DFT results

Within DFT-r2SCAN, AlNbZr (space group Pnma) is found to have an energy above competing phases of 82 meV/atom.
SnGeF4 (space group P2/c) was studied in optB86b-vdW, where its energy above competing phases equals 19 meV/atom.
Si2N2H3Cl13 (space group P1) was studied in r2SCAN+D4, where its energy above competing phases equals 193 meV/atom.
Within r2SCAN+U, MoVO5 (space group P4/n) is found to have an energy above competing phases of -26 meV/atom.
Within r2SCAN+rVV10, NbCuLiBr7 (space group C2/m) is found to have an energy above competing phases of 9 meV/atom.
ThBaTe4 (space group P2_1) was studied in r2SCAN+rVV10, where its energy above competing phases equals -23 meV/atom and its cohesive energy equals 4.59 eV/atom.
Within DFT-r2SCAN, Mn2CaN2 (space group Immm) is found to have an energy above competing phases of -11 meV/atom.
Within DFT-r2SCAN, Th2La (space group I4/mmm) is found to have an energy above competing phases of 40 meV/atom and a states at Fermi level of 1.51 per eV per atom.
Within DFT-r2SCAN, BeSi2As2 (space group I-4m2) is found to have an energy above competing phases of 13 meV/atom.
Within DFT-r2SCAN, CoO(OH) (space group Pmn21) is found to have an energy above competing phases of 14 meV/atom.
V4OF6 (space group P4/mmm) was studied in r2SCAN+U, where its energy above competing phases equals 345 meV/atom.
Within r2SCAN+rVV10, Ga3Ag2Cl13 (space group Cm) is found to have an energy above competing phases of 19 meV/atom.
Within r2SCAN+rVV10, Zn5Sb2Br4 (space group C2) is found to have an energy above competing phases of 49 meV/atom.
Within r2SCAN+rVV10, BiKS2 (space group P2_1/c) is found to have an energy above competing phases of 38 meV/atom.
Within DFT-r2SCAN, W2Si (space group I4/mcm) is found to have an energy above competing phases of 21 meV/atom and a states at Fermi level of 0.54 per eV per atom.
PbCsAs (space group P3m1) was studied in r2SCAN+rVV10, where its energy above competing phases equals 27 meV/atom.
Within DFT-r2SCAN, VTiLa2O6 (space group R-3) is found to have an energy above competing phases of 7 meV/atom.
InLaO3 (space group R3c) was studied in DFT-r2SCAN, where its energy above competing phases equals 33 meV/atom.
TiCr2O6 (space group P4_2/mnm) was studied in DFT-r2SCAN, where its energy above competing phases equals 51 meV/atom and its states at Fermi level equals 0.27 per eV per atom.
Within r2SCAN+rVV10, TlCsPo2 (space group I4/mcm) is found to have an energy above competing phases of 48 meV/atom.
Be2Ir2U (space group I4/mmm) was studied in DFT-r2SCAN, where its energy above competing phases equals 190 meV/atom.
Within r2SCAN+U, CrFe2O3F3 (space group R-3) is found to have an energy above competing phases of 64 meV/atom.
MnPd2F6 (space group Aea2) was studied in r2SCAN+U, where its energy above competing phases equals 24 meV/atom.
SeO2 (space group P2_12_12_1) was studied in r2SCAN+rVV10, where its energy above competing phases equals 20 meV/atom.